First-principles data

We ran DFT-r2SCAN on cubic titanium dioxide (space group #225) (remark: doubtful) and found that its softest optical mode frequency at q = 0 (negative if unstable) is 55.29 cm^-1.

When PtNi (space group R-3m) (+1% biaxial strain in the (11-20) plane, other dimensions held) is calculated with DFT-r2SCAN, the softest optical mode frequency at q = 0 (negative if unstable) is 123.2 cm^-1.

When ReRh<sub>2</sub> (space group #63) is calculated with PET-OMat-S (machine-learned potential), the softest optical mode frequency at q = 0 (negative if unstable) is 90.03 cm^-1.

We ran DFT-HSE06 on HfZr<sub>2</sub>Au (space group #123) and found that its softest optical mode frequency at q = 0 (negative if unstable) is 73.76 cm^-1.

When H3OI (space group R3m) is calculated with HSE06+D3, the softest optical mode frequency at q = 0 (negative if unstable) is 145.7 cm^-1.

When Cd<sub>4</sub>MnSe<sub>2</sub>Te<sub>3</sub> (space group #44) is calculated with DFT-PBEsol (remark: not the ground state), the softest optical mode frequency at q = 0 (negative if unstable) is 28.27 cm^-1.

We ran DFT-r2SCAN on CdHgS<sub>2</sub> (space group #160) and found that its softest optical mode frequency at q = 0 (negative if unstable) is 28.85 cm^-1 and its in-plane (⊥ c) lattice thermal conductivity at 300 K is 1.864 W m-1 K-1.

We ran DFT-PBEsol on In2Ga3As2Sb3 (space group R3m) (-0.5% biaxial strain in the (10-10) plane) and found that its softest optical mode frequency at q = 0 (negative if unstable) is 27.66 cm^-1.

We ran MACE-MPA-0 (machine-learned potential) on SnGe<sub>6</sub>C (space group #156) (+1.5% uniaxial strain along [0001]) and found that its softest optical mode frequency at q = 0 (negative if unstable) is 37.95 cm^-1.

When Ge<sub>4</sub>SSe<sub>2</sub>Te (space group #65) is calculated with SevenNet-0 (machine-learned potential), the softest optical mode frequency at q = 0 (negative if unstable) is -116.9 cm^-1.

We ran DFT-PBEsol on Cd<sub>2</sub>Hg<sub>3</sub>Se<sub>5</sub> (space group #160) and found that its softest optical mode frequency at q = 0 (negative if unstable) is 17.83 cm^-1, its average κ<sub>L</sub> at 300 K is 1.391 W m-1 K-1, its in-plane (⊥ c) lattice thermal conductivity at 300 K is 1.575 W m-1 K-1 and its mean phonon thermal conductivity κ<sub>ph</sub> at 300 K, excluding phonon-isotope scattering is 1.400 W m-1 K-1.

When HgGaAlS<sub>3</sub>Se (space group #1) (-3% biaxial strain in the (010) plane, other dimensions held) is calculated with DFT-r2SCAN, the softest optical mode frequency at q = 0 (negative if unstable) is 53.26 cm^-1, the average high-frequency dielectric constant is 6.194 and the polarization-averaged long-wavelength refractive index is 2.489.